formula; symmetry; case; theory; remark; result; experiment
cubic cadmium sulfide; F4̄3m, no. 216; temperature: 300; r²SCAN+rVV10; -; lattice thermal conductivity along c at 300 K by the Boltzmann equation in r2SCAN 12.75 W/(m K); CdS (phase not stated): thermal conductivity 20 W/(m K) (along c, 300 K, impurities at least 1e16 cm-3)
As₂O₂Se; I4/mmm, no. 139; -; PBEsol; -; energy of formation -0.59 eV/atom; -
Ca₇Si₃N₂; P2/m, no. 10; -; r2SCAN; -; "plasma frequency 2.06 eV; rms Fermi velocity 4.45 ×10⁵ m/s; resistivity times mean free path 58.6 ×10⁻¹⁶ Ω m²; lowest plasma frequency 0.72 eV; highest plasma frequency 2.84 eV; resistivity times mean free path along best axis 34.7 ×10⁻¹⁶ Ω m²"; -
Al₆Ge₅; R3̄c, no. 167; neutral Al monovacancy, aluminum-rich environment; r2SCAN; -; defect formation energy 1.53 eV; -
TaNb₃AsP₃; Pmm2, no. 25; -; PET-OMat-S (machine-learned potential); -; volume 16.5 Å³/atom; -
HgCdO₂; R3̄m, no. 166; interstitial Hg; r²SCAN with HSE06 band edges; further charges may be stable; "transition level above valence band (+2/0) 1.19 eV; transition level below conduction band (+2/0) 0.72 eV"; -
tetragonal zirconia; -; Pd interstitial, under the most favorable growth conditions for the defect; r²SCAN with HSE06 band edges; further charges may be stable; "formation energy with Fermi level at valence band top (charge +4) -4.94 eV; formation energy with Fermi level at valence band top (charge +3) -2.76 eV; formation energy with Fermi level at valence band top (charge +1) 2.26 eV; formation energy with Fermi level at valence band top (charge 0) 5.49 eV"; -
Ir2Al8Ge; C2/m; -; r2SCAN; -; energy of formation -0.48 eV/atom; -
Mn₃In₂F₈; C2/m, no. 12; -; r²SCAN+U+rVV10; -; "nearest neighbours (Mn–F) 2.10 Å; nearest neighbours (In–F) 2.38 Å"; -
Ca4Sb3; Pbam; -; r²SCAN+rVV10; -; "electrons per atom (filled shells, Sb 5s) 1.8; band centre from the valence band top (filled shells, Sb 5s) -8.54 eV; electrons per atom (filled shells, Sb 5p) 4.8; band centre from the valence band top (filled shells, Sb 5p) -1.72 eV"; -
indium germanate; Fd3̄m, no. 227; -; r²SCAN's bands fitted to HSE06's (with spin-orbit coupling); -; band gap of the bands used, in HSE06 with spin-orbit coupling 3.16 eV; -
LiSr₂PuO₆; P2₁/c, no. 14; -; r²SCAN+U; -; net moment 0.00 μB/atom; -
Fr₂KRhF₆; Fm3̄m, no. 225; -; r²SCAN + spin-orbit coupling; -; "valence split off energy 0.24 eV; valence spin splitting 0.00 meV; valence spin splitting coefficient α 0.00 eV Å; conduction spin splitting 0.00 meV; conduction spin splitting coefficient α 0.00 eV Å"; -
elpasolite K₂NaFeF₆; -; -; r²SCAN+U; -; "field gradient Vzz (K) 0.00 ×10²¹ V/m²; field gradient Vzz (Na) 0.00 ×10²¹ V/m²; field gradient Vzz (Fe) 0.00 ×10²¹ V/m²; field gradient Vzz (F) 5.57 ×10²¹ V/m²; field gradient's asymmetry (F) 0.00"; -
BaAl₂SiS₆; P1, no. 1; -; r2SCAN; -; mean electron mass 0.46 m_e; -
monolayer GaSe on IrO2(110); -; -; r²SCAN+rVV10; -; "unrelaxed work of separation 0.416 J/m²; spacing 2.29 Å; work function of the contact 6.11 eV; change of vacuum level on adding the sheet -0.479 eV"; -